Computed values

r2SCAN with HSE06 band edges gives the fluorine vacancy (V_F) in LiBeN₂H₅F₄ (lithium hydrazinium fluoroberyllate) (Pna2₁, #33) (4a site at x = -0.0, y = 0.86, z = 0.48, in equilibrium with the competing phases the host would decompose into) (remark: further charges may be stable) an E_form at the VBM (q = +2) of -1.01 eV and an E_form at the VBM (q = +1) of -1.83 eV.

r2SCAN with HSE06 band edges gives Cu on Sn's site in Cu2CdSnS4 (Pmn21) (in the growth that favours it most) an E_form at the VBM (q = 0) of 1.92 eV, an E_form at the VBM (q = -1) of 1.94 eV, an E_form at the VBM (q = -2) of 3.26 eV and an E_form at the VBM (q = -3) of 5.10 eV.

r2SCAN+rVV10 with HSE06 band edges gives molybdenum-site gadolinium (Gd_Mo) in Mo₂SeS₃ (P3m1, #156) (1a site at x = 0, y = 0, z = 0, growth conditions giving the lowest defect formation energy) (remark: further charges may be stable) an E_form at the VBM (q = 0) of 4.19 eV and an E_form at the VBM (q = -1) of 4.27 eV.

r2SCAN with HSE06 band edges gives oxygen-site fluorine (F_O) in double perovskite Ba₂ScSbO₆ (growth conditions giving the lowest defect formation energy) an E_form at the VBM (q = +1) of -2.01 eV, an E_form at the VBM (q = 0) of 2.15 eV and an E_form at the VBM (q = -1) of 5.91 eV.

r2SCAN with HSE06 band edges gives the cadmium vacancy (V_Cd) in Cd₅OS₄ (I4̄m2, #119) (Wyckoff site 4e at 0, 0, 0.22, growth conditions giving the lowest defect formation energy) (remark: further charges may be stable) an E_form at the VBM (q = -2) of 5.46 eV.

r2SCAN with HSE06 band edges predicts that interstitial S in MgS (F-43m) (in the growth that favours it most) has an E_form at the VBM (q = +3) of 0.13 eV, an E_form at the VBM (q = +2) of -0.17 eV, an E_form at the VBM (q = +1) of 0.69 eV, an E_form at the VBM (q = 0) of 1.56 eV, an E_form at the VBM (q = -1) of 5.84 eV and an E_form at the VBM (q = -2) of 9.30 eV.

r2SCAN with HSE06 band edges predicts that arsenic-site germanium (Ge_As) in MgCuAs (P4/nmm, #129) (growth conditions giving the lowest defect formation energy) has an E_form at the VBM (q = 0) of 0.93 eV and an E_form at the VBM (q = -1) of 0.94 eV.

r2SCAN with HSE06 band edges predicts that magnesium-site aluminum (Al_Mg) in CaMgSe₂ (R3̄m, #166) (growth conditions giving the lowest defect formation energy) has an E_form at the VBM (q = +1) of -1.04 eV, an E_form at the VBM (q = 0) of 1.49 eV and an E_form at the VBM (q = -1) of 4.38 eV.

r2SCAN with HSE06 band edges predicts that a copper-on-scandium antisite defect (Cu_Sc) in CuScS₂ (P3m1, #156) (growth conditions giving the lowest defect formation energy) (remark: further charges may be stable) has an E_form at the VBM (q = -1) of 1.46 eV and an E_form at the VBM (q = -2) of 1.81 eV.

r2SCAN with HSE06 band edges predicts that the yttrium vacancy (V_Y) in CaY₂S₄ (Pnma, #62) (4c site at fractional coordinates (0.39, 0.25, 0.92), growth optimized for forming this defect) (remark: further charges may be stable) has an E_form at the VBM (q = +3) of 1.68 eV, an E_form at the VBM (q = +2) of 1.84 eV, an E_form at the VBM (q = +1) of 2.17 eV, an E_form at the VBM (q = -1) of 4.09 eV, an E_form at the VBM (q = -2) of 5.07 eV and an E_form at the VBM (q = -3) of 6.28 eV.

r2SCAN with HSE06 band edges predicts that praseodymium at the aluminum position in AlN (F-43m, cubic) (in the growth that favours it most) has an E_form at the VBM (q = +1) of 2.23 eV and an E_form at the VBM (q = 0) of 3.26 eV.

r2SCAN+rVV10 with HSE06 band edges predicts that Ga vacancy in Ca5Ga2Sb6 (Pbam) (in the growth that favours it most) has an E_form at the VBM (q = +1) of 0.65 eV, an E_form at the VBM (q = 0) of 1.01 eV and an E_form at the VBM (q = -1) of 1.43 eV.

r2SCAN with HSE06 band edges predicts that vanadium-site nickel (Ni_V) in BaV₈O₂₁ (P1̄, #2) (2i site at (0.46, 0.18, 0.08), under the growth conditions most favorable for the defect) (remark: further charges may be stable) has an E_form at the VBM (q = +3) of -0.09 eV, an E_form at the VBM (q = +2) of 0.89 eV, an E_form at the VBM (q = +1) of 2.04 eV, an E_form at the VBM (q = 0) of 3.64 eV, an E_form at the VBM (q = -1) of 5.04 eV and an E_form at the VBM (q = -2) of 6.77 eV.

r2SCAN with HSE06 band edges predicts that interstitial calcium (Caᵢ) in SrCa₃Ge₂ (Pmc2₁, #26) (growth conditions giving the lowest defect formation energy) (remark: further charges may be stable) has an E_form at the VBM (q = +2) of 1.19 eV, an E_form at the VBM (q = +1) of 1.98 eV and an E_form at the VBM (q = 0) of 2.79 eV.

r2SCAN with HSE06 band edges predicts that copper-site magnesium (Mg_Cu) in SrCuScSe₂S (Cmcm, #63) (growth conditions giving the lowest defect formation energy) (remark: further charges may be stable) has an E_form at the VBM (q = +1) of -0.05 eV and an E_form at the VBM (q = 0) of 1.54 eV.

r2SCAN+rVV10 with HSE06 band edges gives interstitial potassium (Kᵢ) in KF·2H₂O (Pmc2₁, #26) (growth conditions giving the lowest defect formation energy) (remark: further charges may be stable) an E_form at the VBM (q = +1) of -2.86 eV.